First-principles data

orthorhombic TiInCuS4 in Imma by r2SCAN with spin–orbit coupling (remark: The undoped crystal's own electrons and holes change the coefficient by 10 μV/K or more up to 10¹⁹ per cm³ at 300 K, up to 10²⁰ at 600 K and up to 10²¹ at 900 K, and the second set's often at heavier doping and lower temperature too. Those values hang on the gap, and on giving electrons and holes the same relaxation time. r2SCAN can close a real gap. HSE06 gives these bands a gap of 0.58 eV) -> undoped Seebeck coefficient at 300 K in the density-of-states scattering model -14 μV/K, undoped Seebeck coefficient at 600 K in the density-of-states scattering model -11 μV/K, undoped Seebeck coefficient at 900 K in the density-of-states scattering model -13 μV/K
SrCaZnN2 in I4mm by HSE06 with spin–orbit coupling -> undoped Seebeck coefficient at 900 K in the density-of-states scattering model -599 μV/K
monoclinic GeSiSe3 in C2/m by r2SCAN with spin–orbit coupling (remark: The undoped crystal's own electrons and holes change the coefficient by 10 μV/K or more up to 10¹⁸ per cm³ at 900 K, and the second set's often at heavier doping and lower temperature too. Those values hang on the gap, and on giving electrons and holes the same relaxation time. r2SCAN usually makes a gap too narrow. HSE06 gives these bands a gap of 1.55 eV) -> undoped Seebeck coefficient at 600 K in the density-of-states scattering model -808 μV/K, undoped Seebeck coefficient at 900 K in the density-of-states scattering model -525 μV/K
monoclinic FePSe in P21/c by r2SCAN with spin–orbit coupling (remark: The undoped crystal's own electrons and holes change the coefficient by 10 μV/K or more up to 10¹⁸ per cm³ at 300 K, up to 10²⁰ at 600 K and up to 10²⁰ at 900 K, and the second set's often at heavier doping and lower temperature too. Those values, of which some even have their sign reversed, hang on the gap, and on giving electrons and holes the same relaxation time. r2SCAN usually makes a gap too narrow. HSE06 gives these bands a gap of 0.94 eV) -> undoped Seebeck coefficient at 300 K in the density-of-states scattering model 224 μV/K, undoped Seebeck coefficient at 600 K in the density-of-states scattering model 77 μV/K, undoped Seebeck coefficient at 900 K in the density-of-states scattering model 9 μV/K
tetragonal GaInAg2Se4 in I-4 by r2SCAN with spin–orbit coupling (remark: The undoped crystal's own electrons and holes change the coefficient by 10 μV/K or more up to 10¹⁸ per cm³ at 600 K and up to 10¹⁹ at 900 K, and the second set's often at heavier doping and lower temperature too. Those values, of which some even have their sign reversed, hang on the gap, and on giving electrons and holes the same relaxation time. r2SCAN usually makes a gap too narrow. HSE06 gives these bands a gap of 1.15 eV) -> undoped Seebeck coefficient at 600 K in the density-of-states scattering model -491 μV/K, undoped Seebeck coefficient at 900 K in the density-of-states scattering model -311 μV/K